DFT results

When C2Hf4InMg [P-6m2, No. 187] is calculated with DFT-r2SCAN, the states at Fermi level with spin-orbit coupling is 0.41 per eV per atom. When AlIr4Si3Y2 [P-4m2, No. 115] is calculated with DFT-r2SCAN, the states at Fermi level with spin-orbit coupling is 0.50 per eV per atom and the cohesive energy with spin-orbit coupling is 6.25 eV/atom.